{"formula": "HgHfF6", "sg": "I4/m", "case": "gap: own, wavelength: 589, thickness: 500", "xc": "r2SCAN with independent particles and r2SCAN's gap, where absorption reaches 1 per μm", "remark": "by direct transitions alone, 0.59 eV above the indirect gap", "E(α = 1 μm⁻¹) [eV]": 4.98}
{"formula": "Sn3SeS2", "sg": "P21/c", "case": "gap: HSE06, wavelength: 1550, thickness: 500", "xc": "r2SCAN with independent particles and HSE06's gap, where absorption reaches 1 per μm", "remark": "by direct transitions alone, 0.34 eV above the indirect gap", "E(α = 1 μm⁻¹) [eV]": 1.67}
{"formula": "K3B6O10Cl", "sg": "R3m", "case": "gap: HSE06, wavelength: 532, thickness: 500", "xc": "r2SCAN with independent particles and HSE06's gap, where absorption reaches 1 per μm", "E(α = 1 μm⁻¹) [eV]": 7.02}
{"formula": "Ba2AuInO5", "sg": "P4/mmm", "xc": "r2SCAN+rVV10 with independent particles and HSE06's gap, where absorption reaches 1 per μm", "remark": "1.19 eV above the gap", "E(α = 1 μm⁻¹) [eV]": 3.12}
{"formula": "double perovskite Cs2BiCuCl6", "sg": "Fm-3m", "case": "gap: HSE06, wavelength: 589, thickness: 500", "xc": "r2SCAN+rVV10 with independent particles and HSE06's gap, where absorption reaches 1 per μm", "remark": "by direct transitions alone, 1.10 eV above the indirect gap", "E(α = 1 μm⁻¹) [eV]": 3.19}
{"formula": "La2ICl2", "sg": "C2/m", "case": "gap: HSE06, wavelength: 589, thickness: 500", "xc": "r2SCAN+rVV10 with independent particles and HSE06's gap, where absorption reaches 1 per μm", "remark": "by direct transitions alone, 0.08 eV above the indirect gap", "E(α = 1 μm⁻¹) [eV]": 0.85}
{"formula": "ScAs2P3", "sg": "P21/m", "case": "gap: G0W0, wavelength: 1064, thickness: 500", "xc": "r2SCAN with independent particles and G0W0's gap, where absorption reaches 1 per μm", "remark": "by direct transitions alone, 0.60 eV above the indirect gap", "E(α = 1 μm⁻¹) [eV]": 1.10}
{"formula": "PtBrCl2", "sg": "C2/m", "xc": "r2SCAN+rVV10 with independent particles and HSE06's gap, where absorption reaches 1 per μm", "remark": "by direct transitions alone, 0.52 eV above the indirect gap", "E(α = 1 μm⁻¹) [eV]": 1.70}
{"formula": "Ca4AsCl5", "sg": "R-3m", "xc": "r2SCAN with independent particles and HSE06's gap, where absorption reaches 1 per μm", "E(α = 1 μm⁻¹) [eV]": 3.12}
{"formula": "RhSbTe", "sg": "P213", "case": "gap: own, wavelength: 589, thickness: 500", "xc": "r2SCAN with independent particles and r2SCAN's gap, where absorption reaches 1 per μm", "remark": "by direct transitions alone, 0.26 eV above the indirect gap", "E(α = 1 μm⁻¹) [eV]": 0.79}
{"formula": "LiTaMoO6", "sg": "P21/c", "case": "gap: G0W0, wavelength: 285, thickness: 500", "xc": "r2SCAN with independent particles and G0W0's gap, where absorption reaches 1 per μm", "E(α = 1 μm⁻¹) [eV]": 3.73}
{"formula": "KTl2Ag3S3", "sg": "R-3c", "case": "gap: HSE06, wavelength: 2000, thickness: 500", "xc": "r2SCAN+rVV10 with independent particles and HSE06's gap, where absorption reaches 1 per μm", "E(α = 1 μm⁻¹) [eV]": 1.43}
{"formula": "Li4Mg2ON2", "sg": "P-3m1", "case": "gap: HSE06, wavelength: 589, thickness: 500", "xc": "r2SCAN with independent particles and HSE06's gap, where absorption reaches 1 per μm", "E(α = 1 μm⁻¹) [eV]": 4.04}
{"formula": "In2Se2S", "sg": "Cc", "case": "gap: own, wavelength: 589, thickness: 500", "xc": "PBEsol with independent particles and PBEsol's gap, where absorption reaches 1 per μm", "E(α = 1 μm⁻¹) [eV]": 1.02}
{"formula": "K3SbSe3S", "sg": "R3c", "case": "gap: HSE06, wavelength: 589, thickness: 500", "xc": "r2SCAN+rVV10 with independent particles and HSE06's gap, where absorption reaches 1 per μm", "remark": "0.44 eV above the gap", "E(α = 1 μm⁻¹) [eV]": 3.02}
{"formula": "CsGaSe2-mC16", "xc": "r2SCAN+rVV10 with independent particles and HSE06's gap, where absorption reaches 1 per μm", "remark": "by direct transitions alone, 0.21 eV above the indirect gap", "E(α = 1 μm⁻¹) [eV]": 3.75}